Calculated properties

Calculations on the (101) surface of Fe4AgAl5 [P4/mmm] (ending in Fe over Al) with r2SCAN yield a tensile surface stress averaged over directions of 2.3 N/m.
Calculations on the monoclinic NbAs2 (001) surface [No. 12] (top layer As, then Nb) with r2SCAN yield a tensile surface stress averaged over directions of 2.8 N/m.
With r2SCAN, we obtain for the tetragonal Ce2NiGa10 (001) surface [No. 139] (top layer a half layer of Ga, then Ga and Ce) a tensile surface stress averaged over directions of 2.0 N/m.
Calculations on the orthorhombic ScAu3 (010) surface [No. 59] (top layer a half layer of Au, then ScAu) with r2SCAN yield a tensile surface stress averaged over directions of 1.2 N/m.
With r2SCAN, we obtain for the (001) surface of ScGe [Cmcm] (ending in ScGe over ScGe) a tensile surface stress averaged over directions of 2.4 N/m.
With r2SCAN, we obtain for the (10-11) surface of Tl6TeO6 [R-3] (ending in Tl over TlO) a tensile surface stress averaged over directions of 0.4 N/m.
Calculations on the orthorhombic La2Rh3Sn5 (101) surface [No. 72] (top layer Rh, then Sn) with r2SCAN yield a tensile surface stress averaged over directions of 0.8 N/m.
With r2SCAN, we obtain for the orthorhombic NaGaH4 (010) surface [No. 63] (top layer 2 H, then NaGa) a tensile surface stress averaged over directions of 0.3 N/m.